According to BKS (force field), quartz (silica) (P3$_1$21, trigonal) has a conventional cell volume (Z = 3) of 114.5 Å³.